Q: What does r2SCAN shifted to the HSE06 gap give for SrBi$_{2}$O$_{3}$(TeO$_{3}$) (space group R3, no. 146)?
A: The refractive index at 589 nm (across c) is 2.31 and the refractive index at 589 nm (along c) is 2.16.

Q: What does r2SCAN give for AgGa$_{3}$As$_{2}$Se$_{2}$ (space group P$\bar{4}$m2, no. 115)?
A: The rms displacement along one axis at 298 K (Ag) is 0.183 Å, the rms displacement along one axis at 298 K (Ga) is 0.099 Å, the rms displacement along one axis at 298 K (As) is 0.090 Å and the rms displacement along one axis at 298 K (Se) is 0.114 Å.

Q: What does r2SCAN give for SrGaOsO$_{5}$ (space group C2/c, no. 15)?
A: The electrons per atom (filled shells, Ga 4s) is 0.5, the band centre from the valence band top (filled shells, Ga 4s) is -6.95 eV, the electrons per atom (filled shells, Ga 4p) is 0.8, the band centre from the valence band top (filled shells, Ga 4p) is -4.65 eV, the electrons per atom (filled shells, Os 5d) is 5.2 and the band centre from the valence band top (filled shells, Os 5d) is -4.29 eV.

Task: estimate the r2SCAN+rVV10 result for the (230) surface plane of Li$_{2}$CdSnTe$_{4}$ (space group Pmn2$_{1}$, no. 31).
Answer: surface energy 0.3 J/m2

Task: estimate the r2SCAN result for the (100) surface plane of Hf$_{2}$TiNb$_{3}$O$_{9}$N$_{3}$ (space group P2$_{1}$, no. 4).
Answer: surface energy 1.4 J/m2

Q: What does HSE06 give for CaGeBr$_{4}$ (space group C2/m, no. 12)?
A: The calculated least direct gap is 3.58 eV and the calculated band gap with spin-orbit coupling is 3.35 eV.

Q: What does PBE0 give for Ba$_{2}$B$_{6}$O$_{9}$(OH)$_{4}$ (space group P2$_{1}$, no. 4)?
A: The formation energy is -2.4 eV/atom.

Q: What does r2SCAN give for the (100) surface of PdCo2Ge2 (space group P4/mbm) (6.8 Å film)?
A: The net magnetic moment is 0.5 μB/atom.

Task: estimate the LDA result for Li2HgBr4 (space group P-42m).
Answer: calculated smallest direct gap 1.959 eV

Task: estimate the r2SCAN result for Sr$_{2}$CaPtO$_{6}$ (space group P2$_{1}$/c, no. 14).
Answer: site moments (Pt) 0.62 μB

Task: estimate the r2SCAN result for Ac$_{2}$AuO$_{2}$ (space group I4/mmm, no. 139).
Answer: volume 24 Å³/atom

Q: What does r2SCAN give for Ba3HfZr2O9 (space group P-3m1)?
A: The nearest neighbours (Hf–O) is 2.09 Å, the nearest neighbours (Zr–O) is 2.10 Å and the nearest neighbours (Ba–O) is 2.97 Å.

Q: What does r2SCAN + SOC give for holes in Ba2SiP2 (space group P21/c) (remark: The undoped crystal's own electrons and holes change the coefficient by 10 μV/K or more up to 10¹⁸ per cm³ at 600 K and up to 10¹⁹ at 900 K, and the second set's often at heavier doping and lower temperature too. Those values, of which some even have their sign reversed, hang on the gap, and on giving electrons and holes the same relaxation time. r2SCAN usually makes a gap too narrow. HSE06 gives these bands a gap of 0.80 eV)?
A: The Seebeck coefficient at 900 K (doping 1e+18 per cm³) is -137 μV/K, the Seebeck coefficient at 900 K (doping 1e+19 per cm³) is 228 μV/K, the Seebeck coefficient at 900 K (doping 1e+20 per cm³) is 251 μV/K and the Seebeck coefficient at 900 K (doping 1e+21 per cm³) is 100 μV/K.

Q: What does r2SCAN+rVV10 give for non-crystalline 57.7Ta$_{2}$O$_{5}$-29.3ZrO$_{2}$-4.9Al$_{2}$O$_{3}$-8.1SiO$_{2}$ (mol%) (remark: a learned potential made the glass)?
A: The harmonic heat capacity (500 K) is 0.391 J/(g K) and the harmonic heat capacity (600 K) is 0.406 J/(g K).

Q: What does r2SCAN give for Hf$_{3}$Au$_{2}$In$_{3}$ (space group P$\bar{6}$2m, no. 189)?
A: The mean Bader basin volume (Hf) is 15.7 Å³, the mean Bader basin volume (Au) is 24.2 Å³ and the mean Bader basin volume (In) is 23.5 Å³.

Task: estimate the r2SCAN and r2SCAN+rVV10 result for MgGa$_{2}$Te$_{3}$Se (space group P1, no. 1).
Answer: largest Pockels coefficient 6.53 pm/V, largest n3r 134 pm/V and largest n3r over the permittivity along the field 13.2 pm/V